{"formula": "orthorhombic BaYAgSe3", "sg": "#63", "case": "positive charge carriers (holes)", "xc": "HSE06+SOC", "highest power factor over relaxation time (with a coefficient of at least 100 microvolt per K, 300 K) [×10¹⁰ W/(m K² s)]": 4.3}
{"formula": "monoclinic H14B12O12", "sg": "#14", "xc": "r²SCAN+rVV10", "formation energy [eV per atom]": -1.13}
{"formula": "tetragonal MgHf2Ti", "sg": "#123", "xc": "r2SCAN", "density of states within about 0.2 eV of the Fermi level [states/eV per atom]": 0.868, "mean Fermi velocity [10⁵ m/s]": 2.667}
{"formula": "C12H11N3OS", "sg": "P-1", "xc": "r²SCAN+rVV10", "shear modulus [GPa]": 6.8, "Young's modulus [GPa]": 17.6, "Poisson ratio": 0.30, "density [g/cm³]": 1.54, "hydrostatic bulk modulus [GPa]": 13.7, "universal anisotropy index": 4.2}
{"formula": "orthorhombic CaSn2O2(PO4)2", "sg": "#70", "xc": "r2SCAN", "field gradient Vzz (Ca) [×10²¹ V/m²]": 3.06, "field gradient's asymmetry (Ca)": 0.41, "quadrupole coupling size (Ca) [MHz]": 3.02, "highest NQR line (Ca) [MHz]": 0.637, "field gradient Vzz (Sn) [×10²¹ V/m²]": -33.5, "field gradient's asymmetry (Sn)": 0.19}
{"formula": "orthorhombic ScHfRu2", "sg": "#71", "xc": "PET-OMat-S (machine-learned potential)", "highest zone-centre vibration of the computed cell [cm⁻¹]": 263.1}
{"formula": "amorphous C58H32B10 at 2.536 g/cm³", "xc": "r²SCAN+rVV10", "remark": "a learned potential made the glass; the glass is under strong stress; this method failed its lab check; its conductivities tend to be low", "Allen-Feldman thermal conductivity (600 K) [W/(m K)]": 2.53}
{"formula": "CrB-type VB", "sg": "Cmcm", "case": "at 300 K", "xc": "r2SCAN", "remark": "metallic, and in good metals electrons carry most of the heat; the lattice part leaves out scattering by electrons, so may be too high", "electronic thermal conductivity by Wiedemann Franz at 300 K [W/(m K)]": 73, "lattice thermal conductivity (a) [W/(m K)]": 160, "lattice thermal conductivity (b) [W/(m K)]": 140, "lattice thermal conductivity (c) [W/(m K)]": 180}